Computed values

crystal; space group; method; result
Al2 Pt5 Y1; I4/mmm; r²SCAN; "rms displacement at 298 K (Y, c) 0.064 Å; rms displacement at 298 K (Y, perpendicular to c) 0.067 Å; rms displacement at 298 K (Pt, c) 0.071 Å; rms displacement at 298 K (Pt, perpendicular to c) 0.068 Å; rms displacement at 298 K (Al, c) 0.076 Å; rms displacement at 298 K (Al, perpendicular to c) 0.070 Å"
InSbS₃(001) on sodium sulfide (111); -; r2SCAN+rVV10; "work of separation 0.278 J/m²; shortest distance across 2.67 Å; interface dipole 1.62 eV"